DFT results

| crystal | space group | case | functional | remark | result | experiment |
|---|---|---|---|---|---|---|
| monoclinic NbSe₃ | #11 | - | DFT-PBEsol | - | electron-phonon coupling strength 0.46; relative contribution of the three lowest phonon branches to λ 24 %; SC transition temperature (Tc) 0.61 K; anisotropic superconducting transition temperature 1.5 K; McMillan superconducting critical temperature 0.71 K; Allen–Dynes Tc 0.73 K | superconducting temperature 0.9 K (filamentary superconductivity, compacted powder) |
| monoclinic FMoO₄Tb | #14 | at T = 600 K | DFT (r2SCAN) | - | lattice thermal conductivity κL 1.5 W/(m·K); isotopically pure lattice thermal conductivity 1.5 W/(m·K); lattice thermal conductivity at a grain size of 100 nm 1.3 W/(m·K); thermal diffusivity due to phonons 0.54 mm²/s; CV 2.70 MJ/(m³ K); specific-heat-weighted anharmonic phonon linewidth in percent of frequency 6.8 | - |
| Cd3PCl3 | P-3m1 | - | r2SCAN+rVV10 | - | elastic shear modulus 13.3 GPa; Young modulus 36.0 GPa; Poisson ratio 0.36; density ρ 4.40 g cm⁻³; bulk modulus 41.7 GPa; universal anisotropy index A^U 0.04 | Cd3PCl3 (trigonal, P-3): density 4.4 g/cm³ (powder, measured density) |
| hexagonal BiCuMg₁₄ | #187 | - | DFT (r2SCAN) | - | ε″ (interband, 0.5 eV) 139; ε″ (interband, 0.75 eV) 105; ε″ (interband, 1 eV) 73; ε″ (interband, 1.25 eV) 53; ε″ (interband, 1.5 eV) 37; ε″ (interband, 2 eV) 16 | - |
| hexagonal CoHfSn | #190 | neutral Co_Hf, supercell of 36 atoms | DFT-PBEsol | - | mean outward relaxation of the nearest neighbours around the defect -0.049 angstrom; largest host-atom relaxation distance 0.209 angstrom | - |
| In₂O₃(0001) (corundum type)/Ru(0001) interface | - | - | r2SCAN+rVV10 | this method failed a lab check: a work of adhesion's change between two substrates | work of separation 1.43 J m⁻²; work of adhesion (capped at twice the metal surface energy) 1.43 J m⁻²; angle of contact 124 degrees | - |
| monoclinic Ba₂O₆SrW | #12 | La_Ba | r2SCAN with HSE06 band edges | further charges may be stable | (+/0) defect level above the top of the valence band 3.68 eV; (+/0) defect level below the bottom of the conduction band 0.62 eV | - |
| orthorhombic Ba₄CuPt₃ | #25 | - | DFT (r2SCAN) | metallic, and in good metals electrons carry most of the heat | bulk/shear modulus ratio 2.30; longitudinal speed of sound 2.72 km/s; sound velocity vT (shear mode) 1.43 km/s; vm 1.60 km/s; ΘD 153 K; amorphous limit of the lattice thermal conductivity 0.32 W/(m·K) | - |
| monoclinic Cs₂EuF₆Rb | #14 | - | DFT (r2SCAN) | - | absolute difference between majority- and minority-spin VBM energies 1.98 eV; opposite-spin conduction band edge above the CBM 3.73 eV | - |
| largely disordered NiSr gate on a-ZrO₂, with 7 O/nm² at the interface | - | - | DFT (r2SCAN) | a learned potential made the glass; this method failed its lab check | effective workfunction Φ_eff 3.598 eV | - |
| tetragonal Au₂Cu₂Sb | #127 | - | DFT (r2SCAN) | - | small-sphere absorption in water over the 400–700 nm range 14 μm²/μm³; small-sphere absorption in water over the 700–1350 nm range 2.9 μm²/μm³ | - |
| hexagonal AsMnRh | #189 | - | DFT (r2SCAN) | - | mean Bader charge on manganese atoms 0.97 e; mean Bader charge on rhodium atoms -0.44 e; mean Bader charge on arsenic atoms -0.52 e | - |